Computed values

ZrAgZn2 (Cmcm, #63) by r2SCAN -> density of electronic states at ε_F 0.61 per eV per atom
NaHf2(AsO4)3 (R-3c, #167), Mg_Na by r2SCAN with HSE06 band edges -> (1+/1−) charge transition level above the VBM 4.22 eV, (1+/1−) charge transition level below the CBM 1.97 eV
ordered Hg0.75Zn0.25S (I-42m, #121) by r2SCAN -> ΔH_f -0.40 eV/atom
C10H8Cu2N8 (P21/c, #14) by HSE06 -> theoretical E_g (direct) 1.83 eV, theoretical E_g^SOC 1.82 eV